Calculations on N₅Sc₈ (R3̄m) with r2SCAN meta-GGA yield a density of 3.81 g/cm³, an energy above competing phases of 43 meV/atom, a cohesive energy of 5.97 eV/atom and a states at Fermi level of 0.54 per eV per atom. With r²SCAN shifted to the HSE06 gap, we obtain for Ca₂ClO₄V (Pbcm) an onset of direct absorption at 1 per μm of 5.11 eV, a computed onset above band gap of 0.18 eV, an onset of direct absorption at 10 per μm of 5.43 eV, a direct absorption at 589 nm of 0.00 per μm and an efficiency of an ideal solar cell 0.5 μm thick by direct absorption of 0.0 %. Calculations on CuGeInS₄ (I4̄) (+1% (100) biaxial strain) with r2SCAN meta-GGA yield a lowest optical phonon at the zone centre (negative if imaginary) of 82.57 cm⁻¹, a mean electronic relative permittivity of 6.678 and a long-wavelength refractive index (mean over directions) of 2.584. Calculations on an In vacancy (VIn) in Ag₂AlInO₄ (P3̄m1) with r²SCAN with HSE06 band edges (remark: further charges may be stable) yield a unpaired electrons (charge +1) of 0.00, a unpaired electrons (charge -1) of 0.00, a unpaired electrons (charge -2) of 1 and a unpaired electrons (charge -3) of 0.00. With r2SCAN meta-GGA, we obtain for AgF₆HfNa (P3̄1c) a hole mass (in the ab plane) of 14 m_e and a hole mass (along c) of 14 m_e. Calculations on GaIn₅P₆ (P31m) with PET-MAD-S 1.6 (machine-learned potential) yield a lowest optical phonon at the zone centre (negative if imaginary) of 59.41 cm⁻¹, a mean lattice thermal conductivity at 300 K of 40.69 W/(m K), a lattice thermal conductivity across the c axis at 300 K of 40.52 W/(m K), a lattice thermal conductivity along the c axis at 300 K of 41.02 W/(m K) and a mean lattice thermal conductivity at 300 K with a single isotope of each element of 41.09 W/(m K). Calculations on Br₇Cd₂Cs₂Rb (I4/mmm) with r²SCAN+rVV10 yield a computed band gap of 2.15 eV. With r2SCAN meta-GGA, we obtain for AuKN₄O₁₂ (P2₁/c) an isochoric specific heat at 298 K of 0.582 J/(g K). Calculations on the K(110)/YF₃(010) contact with r²SCAN+rVV10 with HSE06 band edges (remark: this method failed a lab check: a barrier's change between two metals on one substrate) yield an electron barrier of 1.81 eV and a hole barrier of 8.50 eV. Calculations on Rh3GaAl2 (P4/mmm) with r2SCAN meta-GGA yield a unscreened plasma energy of free electrons of 4.88 eV, a least unscreened plasma energy over polarisations of 4.68 eV, a lowest plasmon of 19.92 eV, a sunlight absorbed by an opaque piece of 48 %, a daylight through a 10 nm film of 33 % and a width of hyperbolic range of 0.00 eV. Calculations on Fe₂Mn₇Zr₃ (R3̄m) with r2SCAN meta-GGA (remark: metallic, and in good metals electrons carry most of the heat) yield a bulk over shear modulus of 1.27, a longitudinal sound speed of 5.13 km/s, a transverse sound speed of 3.18 km/s, a mean sound speed of 3.51 km/s, a Debye temperature of 420 K and a minimum lattice thermal conductivity of 1.0 W/(m K). Calculations on Cr₄Ni (Fmmm) with r2SCAN meta-GGA yield an energy of formation of 0.06 eV per atom. Calculations on Pnma GdScO3(100) on Pm-3m SrTiO3(110) with r²SCAN+rVV10 yield a work of separation of 2.88 J/m², a shortest distance across of 1.98 Å and an interface dipole of -0.270 eV. Calculations on a H vacancy (VH) in C₂H₁₀N₂O₆P₂Zn₂ (P2₁/c) (Wyckoff 4e, x = 0.14, y = 0.58, z = 0.93) with DD-RSH-CAM (remark: further charges may be stable) yield a transition level above valence band (+1/0) of 4.64 eV, a transition level below conduction band (+1/0) of 5.20 eV, a transition level above valence band (0/-1) of 7.18 eV and a transition level below conduction band (0/-1) of 2.66 eV. With r²SCAN+U, we obtain for CoCrMnO₄ (Imma) a mean Bader basin volume (Co) of 7.5 Å³, a mean Bader basin volume (Mn) of 11.5 Å³, a mean Bader basin volume (Cr) of 7.7 Å³ and a mean Bader basin volume (O) of 11.4 Å³. Calculations on carbon tetrafluoride phase II with BEEF-vdW (remark: without LO-TO splitting) yield a top optical phonon of 1222 cm⁻¹. With r2SCAN meta-GGA, we obtain for Sr2Ag5Ga3 (P-4m2) a states at the Fermi level per eV per atom of its element (Sr 4d) of 0.30, a states at the Fermi level per eV per atom of its element (Ag 4d) of 0.038, a states at the Fermi level per eV per atom of its element (Ga 4s) of 0.038 and a states at the Fermi level per eV per atom of its element (Ga 4p) of 0.33. With HSE06 hybrid DFT, we obtain for GeMgPt (F4̄3m) a computed band gap of 0.00 eV. With HSE06 hybrid DFT, we obtain for Ag₂FO₃V (P2₁/c) a computed band gap of 2.94 eV. With r²SCAN with HSE06 band edges, we obtain for a Si substitutional on Sb (SiSb) in kyawthuite (bismuth antimonate) a transition level above valence band (0/-1) of 1.24 eV and a transition level below conduction band (0/-1) of 3.05 eV. With r2SCAN meta-GGA, we obtain for ordered Mg₀.₂₅Zn₁.₇₅Rh (P1̄) a nearest neighbours (Rh–Zn) of 2.53 Å and a nearest neighbours (Mg–Zn) of 2.61 Å. Calculations on As vacancy in CdGaAsS (R3m) (in the growth that favours it most) with r²SCAN with HSE06 band edges (remark: further charges may be stable) yield a formation energy with Fermi level at valence band top (charge -3) of 6.70 eV. Calculations on N₈Zr₇ (P1̄) with r2SCAN meta-GGA yield a nearest neighbours (Zr–N) of 2.22 Å. Calculations on elpasolite Cl₆Cs₂KTb with r²SCAN+rVV10 yield a mean Bader charge (Cs) of 0.90 e, a mean Bader charge (K) of 0.84 e, a mean Bader charge (Tb) of 2.12 e and a mean Bader charge (Cl) of -0.79 e. Calculations on B₄MnNbTa (Imm2) with r2SCAN meta-GGA yield a site moments (Ta) of -0.05 μB and a site moments (Mn) of 2.62 μB. With r2SCAN meta-GGA, we obtain for PtZr₃ (Pm3̄n) a bulk modulus of 137 GPa. Calculations on a random mixed crystal of ZrGeₓSi₁₋ₓO₄ (x = 0.5) (I4₁/a) with HSE06 hybrid DFT yield a computed band gap of 5.88 eV. Calculations on CuSe₅Y₆ (C2/m) with r2SCAN meta-GGA yield a field gradient Vzz (Cu) of 0.71 ×10²¹ V/m², a field gradient's asymmetry (Cu) of 0.72, a quadrupole coupling size (Cu) of 3.76 MHz and a highest NQR line (Cu) of 2.04 MHz. Calculations on CrMnTa (Imma) with r2SCAN meta-GGA yield a plasma frequency of 2.71 eV, a rms Fermi velocity of 1.97 ×10⁵ m/s, a resistivity times mean free path of 14.4 ×10⁻¹⁶ Ω m², a lowest plasma frequency of 2.61 eV, a highest plasma frequency of 2.90 eV and a resistivity times mean free path along best axis of 12.4 ×10⁻¹⁶ Ω m². Calculations on AgBiF₄ (I4₁/amd) with r2SCAN meta-GGA yield an electron density of states mass of 4.3 m_e, an effective density of conduction states at 300 K of 2.2e+20 per cm³, a distance to the next conduction band of 1.02 eV, a hole mass of 11 m_e, a hole density of states mass of 8.6 m_e and an effective density of valence states at 300 K of 6.3e+20 per cm³. With r²SCAN+U, we obtain for AmMn₂O₈Sr₃ (Amm2) a site moments (Am) of 5.47 μB. With r2SCAN meta-GGA, we obtain for IrTiVW (F4̄3m) an absorption of a small sphere in water (400 to 700 nm) of 8.8 μm²/μm³ and an absorption of a small sphere in water (700 to 1350 nm) of 2.0 μm²/μm³.